Calculated properties

When Ge1 Te1 [P21] is calculated with LDA, the unit cell volume (4 atoms) is 115.6 Å³ and the volume per atom is 28.90 Å³.